DFT results

[HSE06 hybrid DFT] Rb2AgRhF6 [Fm-3m]: calculated energy band gap = 3.8 eV
[r2SCAN meta-GGA] Cs2Pb2Si3O9 [R3]: calculated energy band gap = 4.0 eV
[HSE06@PBE] CaF2 [Fm-3m]: calculated energy band gap = 9.5 eV [experimental value: band gap = 12.0 eV (approximate value)]
[PBEsol+D3(BJ)] Bi2Te2Se, sheet, +0.8% biaxial strain in its plane (remark: doubtful: the k-points may have missed a band edge, or a crossing of bands): calculated energy band gap = 0.9 eV
[HSE06@PBE] Al2InGa3N6 [P31m]: calculated energy band gap = 3.4 eV
[DFT (PBEsol)] CsK2La3S6 [C2/m]: calculated energy band gap = 2.5 eV
[DFT (PBEsol)] ordered In0.5Al0.5N [P3m1], -2.4% biaxial strain in the (10-10) plane: calculated energy band gap = 1.0 eV [experimental value: In0.5Al0.5N (alloy, wurtzite, P63mc): optical gap = 2.56 eV (film, sputtered on sapphire, degenerate n-type 10^20-10^21 cm-3, Burstein-Moss shifted)]
[HSE06 hybrid DFT] Y2MgTe4 [Fd-3m]: calculated energy band gap = 1.3 eV